DFT results

Ti2ZrC (C2/m); HSE06; Debye temperature from elastic wave velocities: 410.4 K
Ba2SrIn (P4/mmm); HSE06; Debye temperature from elastic wave velocities: 141.2 K
FrScTe2 (No. 194); HSE06; Debye temperature from elastic wave velocities: 173.6 K
GdMoN3 (No. 63); r2SCAN; Debye temperature from elastic wave velocities: 440.7 K
NbCr2Si (No. 40); PBEsol; Debye temperature from elastic wave velocities: 588.5 K
Zr8Ga4B3C (No. 166); PET-OMAD-S (machine-learned potential); Debye temperature from elastic wave velocities: 404.8 K
RuCu (No. 141); PBEsol; Debye temperature from elastic wave velocities: 401.6 K